DFT results

[r²SCAN] weberite-type Cd2Sb2O7: net moment per formula unit = 0.00 μB
[BEEF-vdW] HfCo2Cu (space group P4/mmm): net magnetic moment = 0.74 μB/formula unit